Within DFT-r2SCAN, Mo12PtSi3 (Pmmm) is found to have an unscreened intraband plasma energy of 3.81 eV, a minimum unscreened plasma energy over polarizations of 2.88 eV, a lowest plasmon energy ħω_pl of 23.40 eV, a plasmonic FOM (−Re ε/Im ε) at 633 nm of 0.04, an absorptance averaged over the solar spectrum in the opaque limit of 35 % and a visible light transmittance of a 10 nm film of 12 %. Within DFT-r2SCAN, monoclinic InAuSr$_{2}$ (P2$_{1}$/m, monoclinic) is found to have a reflectivity (450 nm) of 41 %, a reflectivity (550 nm) of 62 %, a reflectivity (633 nm) of 67 % and a reflectivity (650 nm) of 68 %. Within r2SCAN+rVV10, rhombohedral InZnAsTe (R3m, rhombohedral) is found to have a vibrational Helmholtz free energy at 50 K of 24 meV per atom, a vibrational Helmholtz free energy at 100 K of 18 meV per atom, a vibrational Helmholtz free energy at 200 K of -6 meV per atom, a vibrational Helmholtz free energy at 298 K of -42 meV per atom, a vibrational Helmholtz free energy at 600 K of -196 meV per atom and a vibrational Helmholtz free energy at 1000 K of -459 meV per atom. monoclinic Al$_{9}$Pd$_{3}$La$_{2}$ (C2/c, monoclinic) was studied in DFT-r2SCAN, where its V$_{zz}$(La) equals 0.85 ×10²¹ V/m², its asymmetry parameter of the electric field gradient at La equals 0.83, its magnitude of e²qQ/h at the La site equals 4.22 MHz and its La NQR frequency ν$_{NQR}$ (highest line) equals 0.838 MHz. AcZn2VN4 (I-42m) was studied in DFT-r2SCAN (remark: without LO-TO splitting), where its highest optical phonon frequency at Γ equals 791 1/cm. Within DFT-r2SCAN, trigonal SnCo$_{8}$Sc$_{3}$ (P3m1, trigonal) is found to have a net magnetic moment μ of 0.94 μB per atom. Within DFT-r2SCAN, cubic Mn$_{4}$MoTi (F$\bar{4}$3m, cubic) is found to have an incompressibility of 102 GPa. Within rVV10, triclinic C$_{10}$H$_{8}$Cl$_{2}$CuI$_{2}$N$_{2}$ (P$\bar{1}$, triclinic) (uniaxially strained by +1.5% along [100]) is found to have a net magnetic moment μ of 0.04 μB per atom. Within r2SCAN+D3(BJ), a freestanding sheet of trigonal ordered InTe$_{0.5}$Se$_{0.5}$ (P$\bar{3}$m1, trigonal) (2-layer) is found to have a cleavage energy E$_{cl}$ of 0.25 J m-2. Ti5Ru4Ga (P4/mmm) was studied in DFT-r2SCAN, where its absorption cross section per unit volume of a small sphere in water from 400 to 700 nm equals 7.5 μm²/μm³ and its absorption cross section per unit volume of a small sphere in water from 700 to 1350 nm equals 3.2 μm²/μm³. Hole carriers in orthorhombic VCdNaO$_{4}$ (Cmcm, orthorhombic) was studied in HSE06+SOC, where its Seebeck coefficient at 300 K and a carrier concentration of 1e+18 cm⁻³ equals 554 μV K⁻¹, its Seebeck coefficient at 300 K and a carrier concentration of 1e+19 cm⁻³ equals 357 μV K⁻¹, its Seebeck coefficient at 300 K and a carrier concentration of 1e+20 cm⁻³ equals 177 μV K⁻¹ and its Seebeck coefficient at 300 K and a carrier concentration of 1e+21 cm⁻³ equals 102 μV K⁻¹. Hole carriers in monoclinic HgAg$_{2}$GeTeS$_{3}$ (Cm, monoclinic) was studied in r2SCAN+SOC (remark: The undoped crystal's own electrons and holes change the coefficient by 10 μV/K or more up to 10¹⁸ per cm³ at 300 K, up to 10¹⁹ at 600 K and up to 10²⁰ at 900 K, and the second set's often at heavier doping and lower temperature too. Those values, of which some even have their sign reversed, hang on the gap, and on giving electrons and holes the same relaxation time. r2SCAN usually makes a gap too narrow. HSE06 gives these bands a gap of 0.80 eV), where its Seebeck coefficient at 300 K and a carrier concentration of 1e+18 cm⁻³ equals 562 μV K⁻¹, its Seebeck coefficient at 300 K and a carrier concentration of 1e+19 cm⁻³ equals 383 μV K⁻¹, its Seebeck coefficient at 300 K and a carrier concentration of 1e+20 cm⁻³ equals 199 μV K⁻¹ and its Seebeck coefficient at 300 K and a carrier concentration of 1e+21 cm⁻³ equals 55 μV K⁻¹. Hf6RhAl2 (P-62m) was studied in DFT-r2SCAN, where its reflectance dip wavelength equals 460 nm and its reflectance at the local minimum of the reflection spectrum equals 49 %. Within DFT-r2SCAN, trigonal GaPdLiF$_{6}$ (P$\bar{3}$1c, trigonal) is found to have a formation energy per atom of -2.48 eV atom⁻¹. Within DFT-r2SCAN, cubic MgCu$_{3}$Te$_{4}$ (P$\bar{4}$3m, cubic) is found to have an ε$_{2}$^inter(0.5 eV) of 84, an ε$_{2}$^inter(0.75 eV) of 27, an ε$_{2}$^inter(1 eV) of 8.4, an ε$_{2}$^inter(1.25 eV) of 4.1, an ε$_{2}$^inter(1.5 eV) of 2.2 and an ε$_{2}$^inter(2 eV) of 1.3. The (100) surface of La4GaSb (C2/c) (4.1 Å film) was studied in MACE-MPA-0 (machine-learned potential), where its surface formation energy equals 0.84 J m-2. monoclinic CrMn$_{2}$Tl$_{3}$Te$_{6}$ (C2/m, monoclinic) was studied in r2SCAN+rVV10, where its Mn spin moment magnitude (with SOC) equals 4.20 μ_B, its Cr spin moment magnitude (with SOC) equals 3.31 μ_B and its net spin magnetic moment including spin–orbit interaction equals 11.35 μB per formula unit. Within r2SCAN+rVV10, triclinic ICl$_{3}$ (P$\bar{1}$, triclinic) is found to have an incompressibility of 12 GPa. SrSnIrO6 (P-31c) was studied in DFT-r2SCAN, where its 2p-projected electron count per O site in the occupied bands equals 4.9 and its centroid of the occupied O 2p PDOS (E$_{VBM}$ = 0) equals -2.84 eV. Within DFT-r2SCAN, a monoclinic Li$_{4}$SeO$_{5}$(110) slab (C2/c, monoclinic) (outermost layer Li, subsurface O, from the bulk band edges) is found to have an E$_{vac}$ − E$_{CBM}$ of 2.52 eV. Zr2RhZn (P4/mmm) was studied in DFT-r2SCAN, where its CIELAB lightness L* equals 78, its CIELAB a* (+ red, − green) equals 3, its CIELAB b* equals 9 and its C* (CIELAB color) equals 9. Hole carriers in trigonal HfCs$_{2}$F$_{6}$ (P$\bar{3}$m1, trigonal) was studied in HSE06+SOC (remark: The holes are so heavy that they may hop rather than move in bands, which the calculation assumes), where its Seebeck coefficient at 600 K and a carrier concentration of 1e+18 cm⁻³ equals 877 μV K⁻¹, its Seebeck coefficient at 600 K and a carrier concentration of 1e+19 cm⁻³ equals 679 μV K⁻¹, its Seebeck coefficient at 600 K and a carrier concentration of 1e+20 cm⁻³ equals 481 μV K⁻¹ and its Seebeck coefficient at 600 K and a carrier concentration of 1e+21 cm⁻³ equals 286 μV K⁻¹. orthorhombic Cu$_{2}$LaRa$_{2}$TlO$_{7}$ (Pmm2, orthorhombic) was studied in r2SCAN+U, where its largest sphere-integrated spin magnetisation equals 0.57 μ_B and its energy change from the most favourable altermagnetic order to the most favourable competing order equals -162 meV per magnetic atom. c-BN(110) covered by ferroelectric orthorhombic ZrO$_{2}$(110) was studied in r2SCAN+rVV10 with HSE06 band edges, where its E$_{v}$(ZrO$_{2}$) - E$_{v}$(BN) equals -2.21 eV and its E$_{c}$(ZrO$_{2}$) - E$_{c}$(BN) equals -2.50 eV.